{"formula": "Pm-3m RbMnF3(100) on F-43m GaAs(100)", "xc": "r2SCAN+rVV10", "work of separation [J/m²]": 0.709, "shortest distance across [Å]": 2.02, "interface dipole [eV]": -0.303}